Formula, Symmetry, Functional, Mean interband ε″ (800–2500 nm)
Pd6InSn, P4/mmm, r2SCAN meta-GGA, 31
Ti3Nb3Si4, Amm2, r2SCAN meta-GGA, 38
LaHfAu₂Ga₂, "P6̄m2, hexagonal", r2SCAN meta-GGA, 25
NiV₂S₆, "C2/m, monoclinic", r2SCAN+rVV10, 9.4
La₂Ir₂Ga, "Immm, orthorhombic", r2SCAN meta-GGA, 32
Y₂Au₃Al₄Si, "P4̄m2, tetragonal", r2SCAN meta-GGA, 33
RhIrAl₂, "P4/mmm, tetragonal", r2SCAN meta-GGA, 24
La₄Cu₅Sb₈, "P4mm, tetragonal", r2SCAN meta-GGA, 14